With DFT-r2SCAN, we obtain for beta-FeB in Pnma, orthorhombic (at a temperature of 600 K) a phonon frequency below which 50% of the heat is carried for a grain size of 100 nm of 157 1/cm and a phonon frequency below which 90% of the heat is carried for a grain size of 100 nm of 229 1/cm.

Calculations on LaZr2F11 in Ibam (at 300 K) with DFT-r2SCAN yield a phonon frequency below which 50% of the heat is carried for a grain size of 100 nm of 85 1/cm and a phonon frequency below which 90% of the heat is carried for a grain size of 100 nm of 292 1/cm.

With r2SCAN+U, we obtain for Cu2CoO3 in Pmmn, orthorhombic (at a temperature of 300 K) a phonon frequency below which 50% of the heat is carried for a grain size of 100 nm of 110 1/cm and a phonon frequency below which 90% of the heat is carried for a grain size of 100 nm of 264 1/cm.

With r2SCAN+rVV10, we obtain for Pd3As2S8 in P-3m1, trigonal (at a temperature of 600 K) a phonon frequency below which 50% of the heat is carried for a grain size of 100 nm of 32 1/cm and a phonon frequency below which 90% of the heat is carried for a grain size of 100 nm of 126 1/cm.

With DFT-r2SCAN, we obtain for WTeO6 in R-3, rhombohedral (at a temperature of 300 K) a phonon frequency below which 50% of the heat is carried for a grain size of 100 nm of 108 1/cm and a phonon frequency below which 90% of the heat is carried for a grain size of 100 nm of 208 1/cm.

Calculations on IrSi3As2 in P1, triclinic (at a temperature of 300 K) with DFT-r2SCAN yield a phonon frequency below which 50% of the heat is carried for a grain size of 100 nm of 81 1/cm and a phonon frequency below which 90% of the heat is carried for a grain size of 100 nm of 130 1/cm.

With r2SCAN+rVV10, we obtain for Ba2Hf3S8 in C2/m, monoclinic (at a temperature of 300 K) a phonon frequency below which 50% of the heat is carried for a grain size of 100 nm of 40 1/cm and a phonon frequency below which 90% of the heat is carried for a grain size of 100 nm of 120 1/cm.

With r2SCAN+rVV10, we obtain for CsTmZnTe3 in Cmcm (at 300 K) a phonon frequency below which 50% of the heat is carried for a grain size of 100 nm of 37 1/cm and a phonon frequency below which 90% of the heat is carried for a grain size of 100 nm of 85 1/cm.

Calculations on HoP5 in P2_1/m, monoclinic (at a temperature of 300 K) with DFT-r2SCAN yield a phonon frequency below which 50% of the heat is carried for a grain size of 100 nm of 72 1/cm and a phonon frequency below which 90% of the heat is carried for a grain size of 100 nm of 175 1/cm.

With r2SCAN+rVV10, we obtain for Mn2HfTe4 in C2/m, monoclinic (at a temperature of 600 K) a phonon frequency below which 50% of the heat is carried for a grain size of 100 nm of 42 1/cm and a phonon frequency below which 90% of the heat is carried for a grain size of 100 nm of 108 1/cm.

Calculations on Na3SmBr6 in R-3 (at 300 K) with r2SCAN+rVV10 yield a phonon frequency below which 50% of the heat is carried for a grain size of 100 nm of 28 1/cm and a phonon frequency below which 90% of the heat is carried for a grain size of 100 nm of 67 1/cm.

Calculations on BaPd(PO4)2 in R-3, rhombohedral (at a temperature of 300 K) with DFT-r2SCAN yield a phonon frequency below which 50% of the heat is carried for a grain size of 100 nm of 77 1/cm and a phonon frequency below which 90% of the heat is carried for a grain size of 100 nm of 261 1/cm.

Calculations on Li2CN2 in I4/mmm, tetragonal (at a temperature of 600 K) with DFT-r2SCAN yield a phonon frequency below which 50% of the heat is carried for a grain size of 100 nm of 132 1/cm.

Calculations on InAsS3 in Pnma, orthorhombic (at a temperature of 300 K) with r2SCAN+rVV10 yield a phonon frequency below which 50% of the heat is carried for a grain size of 100 nm of 47 1/cm and a phonon frequency below which 90% of the heat is carried for a grain size of 100 nm of 137 1/cm.

With DFT-r2SCAN, we obtain for MgNbOsAl in F-43m, cubic (at a temperature of 600 K) a phonon frequency below which 50% of the heat is carried for a grain size of 100 nm of 91 1/cm and a phonon frequency below which 90% of the heat is carried for a grain size of 100 nm of 208 1/cm.

With DFT-r2SCAN, we obtain for LaSiBO5 in P3_1, trigonal (at a temperature of 300 K) a phonon frequency below which 50% of the heat is carried for a grain size of 100 nm of 74 1/cm and a phonon frequency below which 90% of the heat is carried for a grain size of 100 nm of 478 1/cm.